Simulation summary

crystal	symmetry	method	distance between the nearest copper and sulfur atoms [Å]	distance between the nearest copper and tellurium atoms [Å]
Cu4TeS3	Pmn21	r2SCAN meta-GGA	2.23	2.52